First-principles data

Within PBE+U, AgMn₂BiO₄ in P4/nmm is found to have a total magnetic moment of 0.00 μB per formula unit. Fe₂Ga in Cmmm was studied in LAK, where its total spin moment equals 0.00 μB/formula unit. LaPd₂Al₂ in P4/nmm was studied in r²SCAN, where its net moment per formula unit equals 0.00 μB. Co₅Pd₃ in Amm2 was studied in GGA-PBEsol (remark: another spin order may be lower), where its total magnetic moment equals 10.02 μB/formula unit. Within GGA-PBEsol, BaNiSi₂O₆ in I4/mmm is found to have a total magnetic moment of 0.00 μB per formula unit. SrMnAsBi in I4/mmm was studied in GGA-PBE, where its net moment equals 0.00 μB/formula unit. Within r²SCAN, NbO(AsO4) in P212121 is found to have a total spin moment of 0.00 μB per formula unit. Within r2SCAN+rVV10, CsTaS₃ in P6₃mc is found to have a magnetic moment per formula unit of 0.00 μB. CoNi₂Zn in P4mm was studied in GGA-PBEsol (remark: another spin order may be lower), where its total magnetic moment equals 2.23 μB/formula unit. BaLa₂Y₂O₇ in P4₂/mnm was studied in HSE06, where its total magnetic moment per formula unit equals 0.00 μB. Within r2SCAN+rVV10, ytterbium oxychloride in P2₁3 is found to have a net moment per formula unit of 1.00 μB. Within HSEsol, NaMgBi in P4/nmm is found to have a magnetic moment of 0.00 μB per formula unit. SbFeSe₃ in R3c was studied in r²SCAN, where its total magnetic moment equals 0.00 μB/formula unit. Within r2SCAN+rVV10, Ba15MoP48 in P1 (remark: the magnetic order is undecided) is found to have a total magnetic moment of 2.00 μB per formula unit. Ba₃Mn₂IrO₉ in R3̄m was studied in r2SCAN+U, where its magnetic moment equals 0.00 μB per formula unit. Within r2SCAN+rVV10, HgCdGeS₄ in I4̄ is found to have a total spin moment of 0.00 μB/formula unit. Co₃Pd₂Ni₃ in R3m was studied in OFR2 (remark: another spin order may be lower), where its magnetic moment equals 7.89 μB/formula unit. Within GGA-PBEsol, RuRh₄Ni in Pm (remark: another spin order may be lower) is found to have a total spin moment of 0.67 μB/formula unit. Within r2SCAN+rVV10, SrNb₂O₅ in P2/m is found to have a total spin moment of 0.00 μB/formula unit. CuFeBr₂I₂ in P1 was studied in HSE03, where its magnetic moment equals 0.00 μB/formula unit. Within r²SCAN, Mn₅Fe₂S₈ in Cm is found to have a total magnetic moment of 15.0 μB per formula unit. Fe₃(PO₄)₂Cl₃ in P1̄ was studied in r2SCAN+U, where its net moment per formula unit equals 0.00 μB. Cr₃MnO₈ in Cm was studied in HISS (remark: another spin order may be lower), where its total magnetic moment per formula unit equals 9.0 μB. Within r2SCANh, Li₂Ta₂OSeF₈ in P4/n is found to have a total magnetic moment of 0.00 μB per formula unit. Within WC, RuFeIr₄ in Pmmm is found to have a magnetic moment per formula unit of 1.87 μB. La₆Cu₅Sb₈ in P222₁ was studied in r²SCAN, where its total spin moment equals 0.00 μB/formula unit. Within r²SCAN, Fe3CoAs4 in Pm is found to have a magnetic moment of 0.00 μB/formula unit. Ge2As2Te5 in P-3m1 was studied in r2SCAN+D4, where its total spin moment equals 0.00 μB per formula unit. TiTa₃Co₇Cu in P3m1 was studied in GGA-PBEsol (remark: another spin order may be lower), where its net moment per formula unit equals 2.28 μB. Within r²SCAN, Ti₅Mo₂Zn₂C₆ in R3m is found to have a total spin moment of 0.00 μB per formula unit. Tl₂Ca₂SnS₄ in P3̄m1 was studied in r2SCAN+rVV10, where its total magnetic moment equals 0.00 μB/formula unit. Within GGA-PBEsol, BaFe₂Se₄ in I4/m (remark: not the ground state) is found to have a total magnetic moment of 1.45 μB per formula unit.